DFT results

## nickel phosphorus trisulfide (NiPS3) in No. 12
r²SCAN+rVV10 results
barrier height for layer gliding: 1.39 meV/Å²

## In2S5 in No. 12
r²SCAN+rVV10 results
barrier height for layer gliding: 4.07 meV/Å²
barrier height for layer gliding (at the higher-barrier gap where there are two): 4.07 meV/Å²

## ordered GeSe0.875S0.125 in No. 2
r²SCAN+D4 results
barrier height for layer gliding: 5.64 meV/Å²
barrier height for layer gliding (at the higher-barrier gap where there are two): 6.50 meV/Å²

## CuBa in No. 194
r²SCAN+rVV10 results
barrier height for layer gliding: 0.82 meV/Å²
barrier height for layer gliding (at the higher-barrier gap where there are two): 0.82 meV/Å²